Calculated properties

Task: estimate the LDA result for Tl2CrF6 (P-3m1).
Answer: conventional cell volume (9 atoms) 124.1 Å³

Q: What does MACE-MPA-0 (machine-learned potential) give for In2GaAuO6 (P-1)?
A: The conventional cell volume is 120.7 Å³ and the number of formula units Z is 1.

Q: What does GGA-PBEsol give for IrNi₂MgB (No. 123)?
A: The conventional cell volume (5 atoms) is 59.77 Å³.

Task: estimate the GGA-PBEsol result for NbMo₃ (No. 166).
Answer: conventional cell volume (hexagonal axes, 12 atoms) 189.2 Å³ and volume per atom 15.77 Å³